First-principles data

When BaSrTaWO3N3 (Cc, No. 9) is calculated with r2SCAN+rVV10, the magnetic moment per formula unit is 0.00 μB.